Rb3NbF7 (space group Cm) by r2SCAN -> ΔHf -3.18 eV atom⁻¹